Simulation summary

* AuRbSe (#63): DFT-HSE06 calculated smallest valence-to-conduction band separation at the same k-point 2.99 eV
* Al2Ag5 (#71): DFT-r2SCAN g(E_F) 0.28 per eV per atom
* TcLi3H6 (#58): DFT-r2SCAN number of electrons in occupied 4d states per Tc atom 6.5, occupied Tc 4d band center relative to the Fermi level -2.65 eV, number of electrons in occupied 1s states per H atom 1.3, occupied H 1s band center relative to the Fermi level -5.08 eV
* Mg7Si8O24 (#12): DFT-r2SCAN formation energy from the elements -2.9 eV per atom
* FeN2Se2 (#12): r2SCAN+rVV10 net magnetization 0.4 μB per atom
* CuTb3O6 (#2): r2SCAN+U formation energy from the elements -3.1 eV per atom
* Al3Cu2 (#164), (11-20)-oriented surface: DFT-r2SCAN WF 4.6 eV
* IrCaGe2 (#63): DFT-r2SCAN bulk resistivity times mean free path along the axis where the product is largest 25.0 ×10⁻¹⁶ Ω m²
* BiAlCl6 (#149): rVV10 elastic stiffness coefficient c13 2.69 GPa, elastic stiffness coefficient c33 22.67 GPa, elastic stiffness coefficient c44 2.02 GPa, isotropic Poisson ratio (VRH) 0.344
* Ag2SiO3 (P212121), Er on Ag's site, site 4a at 0.1 0.13 0.62, in equilibrium with the phases into which the crystal would decompose: r2SCAN with HSE06 band edges (remark: further charges may be stable) E_form at the VBM (q = +2) 0.29 eV
* C5H7N3OS2 (P-1): r2SCAN+rVV10 shifted to the HSE06 gap refractive index in the long-wavelength limit 1.86, high-frequency dielectric constant 3.46, real refractive index (589 nm) 1.92, birefringence Δn at long wavelengths 0.446, birefringence at 589 nm 0.518, Abbe value 20
* In2MnSeS3 (#1), temperature: 300 K: r2SCAN+rVV10 lattice thermal conductivity κ_L 5.2 W/(m K), k_L (no isotope scattering) 5.2 W/(m K), lattice contribution to the thermal conductivity with 100 nm grains 2.7 W/(m K), thermal diffusivity α (lattice only) 3.4 mm²/s, heat capacity at constant volume (C_v) 1.51 MJ/(m³ K), heat-capacity-weighted anharmonic phonon linewidth as a percentage of frequency 1.4
* Pt2Ni3 (#6): DFT-r2SCAN plasma frequency 5.24 eV, root-mean-square Fermi velocity 4.44 ×10⁵ m/s, ρ_0λ product 9.94 ×10⁻¹⁶ Ω m², min. plasma freq. 4.41 eV, ω_p,max 6.31 eV, figure of merit ρλ along the optimal transport axis 6.49 ×10⁻¹⁶ Ω m²
* LiLa2NbO6 (P21/c), +1.5% shear strain between [001] and [010]: BEEF-vdW elastic strain energy 0.584 meV atom⁻¹, tangential stress 0.929 GPa
* Ca4RhZn (C2/c): DFT-r2SCAN ε_2^inter(3 eV) 4.6, ε_2^inter(5 eV) 3.3
* Tl3Ga9O2S13 (P-6): DFT-r2SCAN average volume of thallium atoms by Bader partitioning 31.0 Å³, average volume of gallium atoms by Bader partitioning 11.6 Å³, average volume of oxygen atoms by Bader partitioning 14.9 Å³, average volume of sulfur atoms by Bader partitioning 28.6 Å³